DFT results

Task: estimate the r2SCAN+rVV10 result for tetragonal LaYbSb in I4/mmm.
Answer: energy of formation -1.10 eV per atom